DFT results

- MnSn2 (manganese distannide) [I4/mcm, No. 140], ε_biax = -1.2% in the (110) plane: r²SCAN length of lattice vector a 6.740 angstrom, lattice parameter c 5.587 angstrom, ρ 7.654 g/cm^3, average nearest-neighbour interatomic distance 2.852 angstrom, shortest Sn–neighbor distance in the first coordination shell 2.865 angstrom, longest Sn bond length in the first coordination shell 3.592 angstrom; vs experiment: unstrained MnSn2 (CuAl2 type, I4/mcm): a = 6.66, c = 5.44 Å (X-ray diffraction)
- Pd6BBi2 [Fm-3m, No. 225]: r²SCAN E_form -0.23 eV per atom
- LuGa(BO3)2 [R-3, No. 148], (2-1-16) facet: r²SCAN surface energy per unit area 1.09 J m⁻²
- WFeCoSi [F-43m, No. 216], with the lattice vectors of NbFeCoSi: BEEF-vdW minimum optical phonon frequency ω_min at the Γ point (imaginary modes negative) 181.4 cm^-1